compound, symmetry, system, method, result
tetragonal InGaSb2(100) [zincblende (110)]/cubic La2Hf2O7(110) interface, -, -, r2SCAN+rVV10, work of separation W_sep 0.46 J/m²; shortest interatomic distance across the interface 2.16 Å; interfacial dipole energy 1.19 eV
ordered Zn2Ga0.5Al0.5AsSe2, C222, -, r²SCAN, magnetization M 0.00 μ_B/atom
Ag1 Cu1 Ga1 In1 Te4, I-4, -, HSE06+D3, ΔEf -0.32 eV per atom
La6 P1 Sb2 Te3, C2/m, -, r2SCAN+rVV10, minimum lanthanum–phosphorus bond distance d_min 2.98 Å; minimum lanthanum–antimony bond distance d_min 3.18 Å; minimum lanthanum–tellurium bond distance d_min 3.23 Å
Ca1 La6 Mg5, Cmmm, -, r²SCAN, V/N 32.7 Å^3/atom
Hg1 S3 Sn2, I4/mmm, -, SCAN+rVV10, "near-Fermi-level density of states (DOS, window half-width ≈ 0.2 eV) 0.276 states/eV per atom"
Al1 Ir1 Ni1 Ti1, F-43m, -, r²SCAN, magnetization M 0.00 μ_B/atom
S1 Se7 Sn3 Ti1, P3m1, -, HSE06+D3(BJ), "calculated direct gap Eg,dir 0.978 eV"
As1 Se3 Si2 Y6, C2/m, -, r²SCAN, average Bader charge of Y 1.77 e; average Bader charge of Si -2.12 e; average Bader charge of As -1.90 e; average Bader charge of Se -1.49 e
Ag1 Ba2 P1, R-3m, 300 K, r2SCAN+rVV10, lattice thermal conductivity κL 1.1 W/(m K); κL (isotopically pure) 1.1 W/(m K); lattice thermal conductivity κL for 100 nm grains 0.92 W/(m K); lattice component of thermal diffusivity 1.0 mm²/s; constant-volume heat capacity 1.07 MJ/(m³ K); heat-capacity-weighted anharmonic linewidth (% of frequency) 3.3
ordered CaGeTe1.5Se0.5, Pm, -, rev-vdW-DF2, ΔEf -0.92 eV per atom
Bi1 Te2 Tl1, R-3m, -, HSE, high-frequency dielectric constant 22.4; optical refractive index 4.73; linear birefringence 0.303; electronic zero-frequency reflectivity R(0) 0.424; αel 29.1 Å³ per formula unit
Ba1 O6 Ru2, P-31m, 300 K, r²SCAN, κL along a 7.8 W/(m K); κL along b 7.8 W/(m K); c-axis lattice thermal conductivity 3.2 W/(m K)
Fe2 Ti3 Zn3, P-62m, -, r²SCAN, V/N 14.6 Å^3/atom
Co2 F7 Ga1, P2_1/c, -, r2SCAN+U, ΔEf -2.56 eV per atom
K2U2MoO10, P21/c, -, r²SCAN, electron effective mass along [001] 14 m_e; electron effective mass along b 26 m_e
NbWMo, P3m1, -, r²SCAN, wavelength of the reflectance dip 500 nm; reflectivity at the bottom of the spectral dip 55 %
Ba1 S3 V1, Pnma, -, r²SCAN, EFG tensor eigenvalue Vzz for Ba -4.88 ×10²¹ V/m²; Ba-site field-gradient asymmetry parameter 0.42; Ba quadrupolar coupling constant CQ (absolute value) 27.8 MHz; highest Ba NQR frequency 14.3 MHz; EFG tensor eigenvalue Vzz for V 8.92 ×10²¹ V/m²; V-site field-gradient asymmetry parameter 0.01
Ag2 Zn1, I4/mmm, ε_biax = -1.2% in the (100) plane, HSE, lowest zone-center optical phonon frequency (negative if imaginary) 90.06 cm^-1
Al3 Mo1 Y2, R-3m, -, rMS-RPBEl, "near-Fermi-level density of states (DOS, window half-width ≈ 0.2 eV) 0.762 states/eV per atom"
As6 Ca5 Si2, Pbam, -, r²SCAN, energy above hull (E_hull) 26 meV/atom; cohesion energy 3.90 eV per atom; D_calc 3.80 g/cm^3
Al1 Cl4, C2/m, -, HSE, calculated Eg (direct) 4.11 eV; calculated band gap including spin-orbit coupling 4.10 eV
Cu1 Ge4 Zr2, Cmcm, -, r²SCAN, "RMS atomic displacement (Zr, a axis, 298 K) 0.062 Å; root-mean-square displacement of zirconium atoms along b at 298 K 0.063 Å; u_rms of Zr along c at 298 K 0.062 Å; RMS atomic displacement (Cu, a axis, 298 K) 0.081 Å; root-mean-square displacement of copper atoms along b at 298 K 0.083 Å; u_rms of Cu along c at 298 K 0.081 Å"
Ag2 Ba1 Se4 Sn1, I222, -, r2SCAN+rVV10 and r2SCAN, Fröhlich coupling constant α for electrons 0.921; polaron binding energy E_pol (electron) 15 meV; electron polaron effective mass 0.30 m_e; Fröhlich α (holes) 1.07; polaron binding energy Ep (holes) 18 meV; hole-polaron mass m_pol 0.43 m_e